Simulation summary

Calculations on Y$_7$LaO$_{12}$ (#24) with r2SCAN yield an electron Frohlich coupling of 2.03, an electron polaron binding of 149 meV, an electron polaron mass of 0.89 m_e, a hole Frohlich coupling of 6.12 and a mean longitudinal polar phonon of 71 meV.